Simulation summary

monoclinic HfO2, interstitial Li paired with an Y-on-Hf substitution
functional: HSE06
remark: some electrons of Y_Hf–Li_i(-2) may be the host's own; some electrons of Li_i(-1) may be the host's own
binding energy (positive if they attract) (Y_Hf(-1) + Li_i(-1) → Y_Hf–Li_i(-2)): -0.07 eV